{"formula": "CaY₃H₆", "sg": "R3̄m", "xc": "r2SCANh", "V/N [A^3/atom]": 14.3}
{"formula": "RaMn₂Sb₂", "sg": "I4/mmm", "xc": "r2SCAN + SOC", "magnetocrystalline anisotropy energy per unit volume [MJ/m³]": 0.48, "magneto-crystalline anisotropy energy E_MCA [meV per magnetic atom]": 0.21}
{"formula": "ordered LaBiTe₀.₅Se₀.₅", "sg": "P4mm", "xc": "r2SCAN+rVV10", "mean Bader charge on lanthanum atoms [e]": 1.68, "mean Bader charge on bismuth atoms [e]": -0.46, "mean Bader charge on tellurium atoms [e]": -1.17, "mean Bader charge on selenium atoms [e]": -1.28}
{"formula": "KNaMoO₂F₄", "sg": "P4/nmm", "xc": "r2SCAN + SOC", "magnitude of the valence-band spin splitting [meV]": 0.00, "spin-splitting coefficient αVB [eV Å]": 0.00, "magnitude of the conduction-band spin splitting [meV]": 0.00, "spin-splitting parameter α of the conduction band [eV Å]": 0.00}
{"formula": "La₄PtGa₃", "sg": "Pmm2", "xc": "DFT-r2SCAN", "spectral extent of optical hyperbolicity [eV]": 0.00, "average interband ε₂ between 800 and 2500 nm": 40}
{"formula": "SrPd₅In₇", "sg": "Imm2", "xc": "DFT-r2SCAN", "dNN(Pd–In) [angstrom]": 2.72, "smallest indium–indium separation d_min [angstrom]": 2.91, "dNN(Sr–In) [angstrom]": 3.18}
{"formula": "paramontroseite VO2", "sg": "Pnma", "xc": "DFT-PBEsol", "magnetization M [μB/atom]": 0.33}
{"formula": "Li₂Pb₃Se₄", "sg": "C2/m", "xc": "r2SCAN+rVV10 shifted to the HSE06 gap", "calculated excess of the optical onset over the energy gap [eV]": 0.13, "energy at which direct absorption first reaches 10 per micrometre [eV]": 2.04, "α_dir(589 nm) [per μm]": 11, "ideal PCE at 0.5 μm absorber thickness (direct transitions only) [%]": 27.6}